r2SCAN run on KH2Cl3 (C2/c, #15) finished: hole mass (along a) = 1.5 m_e, hole mass (along b) = 3.0 m_e, hole mass (normal to the ab plane) = 43 m_e
r²SCAN+rVV10 run on Bi6MnTe10 (R-3m, #166) finished: hole mass (in the ab plane) = 0.42 m_e, hole mass (along c) = 1.2 m_e
r²SCAN+rVV10 run on Tl3Sc2PuSe6 (C2/m, #12) finished: hole mass (at 5° from the normal to the ab plane) = 7.1 m_e, hole mass (along b) = 14 m_e, hole mass (at 5° from a) = 24 m_e
r²SCAN+rVV10 run on C2H8N8O6Sr (C2/c) finished: hole mass (along b) = 8.4 m_e, hole mass (at 23° from the normal to the bc plane) = 9.7 m_e, hole mass (at 7° from [10−1]) = 22 m_e
r²SCAN+rVV10 run on C7H8BrCuNO (P-1, #2) finished: hole mass (at 2° from the normal to the bc plane) = 13 m_e, hole mass (at 4° from b) = 45 m_e
r2SCAN run on K5AlGe8 (R-3m, #166) finished: hole mass (in the ab plane) = 0.66 m_e, hole mass (along c) = 2.0 m_e
r²SCAN+rVV10 run on CaNb2F12 (C2, #5) finished: hole mass (along b) = 27 m_e
r2SCAN run on Rb7NaZn2O6 (P-1, #2) finished: hole mass (at 5° from c) = 15 m_e, hole mass (at 8° from the normal to the bc plane) = 34 m_e
r²SCAN+rVV10 run on TlPbTmCl6 (P-31c, #163) finished: hole mass (in the ab plane) = 1.1 m_e, hole mass (along c) = 2.6 m_e
r²SCAN+rVV10 run on C2H4N4O2S2 (P21/c, #14) finished: hole mass (along b) = 6.1 m_e, hole mass (along [10−1]) = 11 m_e, hole mass (at 20° from the normal to the bc plane) = 39 m_e
r²SCAN+rVV10 run on Cd(SeH)Br (C2/m, #12) finished: hole mass (along b) = 0.34 m_e, hole mass (at 12° from c) = 1.9 m_e, hole mass (at 12° from the normal to the bc plane) = 3.1 m_e
r²SCAN+U run on RbCdMoF6 (Imma, #74) finished: hole mass (along c) = 41 m_e
r²SCAN+rVV10 run on SrZnAsBr (R-3m, #166) finished: hole mass (in the ab plane) = 0.54 m_e
r²SCAN+rVV10 run on C12H8F3N3O (P-1) finished: hole mass (at 6° from [011]) = 1.8 m_e, hole mass (at 7° from the normal to the bc plane) = 1.9 m_e
r²SCAN+U+rVV10 run on FeTeBr7 (P1, #1) finished: hole mass (at 20° from [110]) = 2.3 m_e, hole mass (at 4° from [1−10]) = 4.6 m_e, hole mass (along c) = 10 m_e
r²SCAN+rVV10 run on LiAgHgBr4 (Imma) finished: hole mass (along a) = 1.3 m_e, hole mass (along c) = 3.5 m_e, hole mass (along b) = 9.6 m_e
r²SCAN+rVV10 run on C9H17CoN6 (P-1) finished: hole mass (along a) = 2.3 m_e
r²SCAN+rVV10 run on PbGa2UCl8 (P2/m, #10) finished: hole mass (at 11° from a) = 17 m_e
r²SCAN+rVV10 run on Rb2OsCl5F (I4mm, #107) finished: hole mass (in the ab plane) = 1.6 m_e
r²SCAN+rVV10 run on C19H14N2O3 (P-1, #2) finished: hole mass (at 2° from [110]) = 7.0 m_e, hole mass (at 21° from a) = 13 m_e
r2SCAN run on La(SeO4)Cl (C2/m) finished: hole mass (along c) = 0.66 m_e
r2SCAN run on Tl2CdSnO6 (R3, #146) finished: hole mass (in the ab plane) = 2.9 m_e, hole mass (along c) = 5.0 m_e
r2SCAN run on NaTeO2Cl (P21/m) finished: hole mass (at 23° from the normal to the bc plane) = 1.6 m_e, hole mass (along b) = 3.1 m_e, hole mass (at 11° from [10−1]) = 3.5 m_e
r²SCAN+rVV10 run on Sr2MnSnSe5 (Cmc21, #36) finished: hole mass (along c) = 0.96 m_e, hole mass (along b) = 5.0 m_e, hole mass (along a) = 8.1 m_e
r2SCAN run on TiSn4O10 (P-1) finished: hole mass (at 12° from a) = 1.5 m_e, hole mass (at 25° from b) = 1.6 m_e, hole mass (at 9° from [01−1]) = 2.3 m_e
r²SCAN+rVV10 run on K2PmDySe4 (P2/m, #10) finished: hole mass (along a) = 0.53 m_e, hole mass (along b) = 0.53 m_e, hole mass (normal to the ab plane) = 2.8 m_e
r2SCAN run on Sr3Pt2O6 (C2/c, #15) finished: hole mass (along [10−1]) = 1.7 m_e, hole mass (along b) = 5.1 m_e, hole mass (at 19° from [101]) = 10 m_e
r²SCAN+U run on CaYFe2O6 (Pmn21, #31) finished: hole mass (along b) = 0.79 m_e, hole mass (along c) = 0.95 m_e, hole mass (along a) = 21 m_e
r²SCAN+rVV10 run on Pb2InNpBr8 (P2/m, #10) finished: hole mass (along b) = 0.93 m_e, hole mass (at 19° from a) = 27 m_e
r2SCAN run on NaTlOsF6 (P312) finished: hole mass (along c) = 36 m_e
r2SCAN run on Cs3Cr2O8H (C2/c) finished: hole mass (along a) = 7.5 m_e, hole mass (along b) = 34 m_e
r²SCAN+rVV10 run on C8H11NO7 (P-1, #2) finished: hole mass (at 10° from a) = 2.4 m_e, hole mass (at 11° from [110]) = 5.2 m_e